Calculated properties

hexagonal ZrP (P6<sub>3</sub>/mmc, #194), single copper impurity atom | r2SCAN meta-GGA (remark: it replaces Zr) | heat of solution at saturation 0.87 eV | change of volume 1.4 Å³ per solute atom
Cs<sub>3</sub>SbS<sub>4</sub> (Pnma, #62) | r2SCAN+rVV10 (remark: without LO-TO splitting) | highest zone-center phonon frequency 394 cm-1
CaMoSiO<sub>5</sub> (C2/c, #15), neutral vacancy on the Si sublattice (VSi), Si-rich growth conditions | r2SCAN+U | formation energy 6.63 eV
RuRh<sub>2</sub>Pt<sub>2</sub> (Immm, #71) | r2SCAN meta-GGA | field gradient Vzz (Ru) -1.14 ×10²¹ V/m² | quadrupole coupling size (Ru) 12.6 MHz | highest NQR line (Ru) 3.75 MHz